DFT results

Q: What does r2SCAN give for Mn8N (I4/mmm)?
A: The reflectance (λ = 450 nm) is 38 %, the reflectance (λ = 550 nm) is 43 %, the reflectance (λ = 633 nm) is 42 % and the reflectance (λ = 650 nm) is 43 %.

Q: What does r2SCAN give for CaMg6Si2 (P4/mmm, tetragonal)?
A: The reflectance (λ = 450 nm) is 68 %, the reflectance (λ = 550 nm) is 69 %, the reflectance (λ = 633 nm) is 66 % and the reflectance (λ = 650 nm) is 65 %.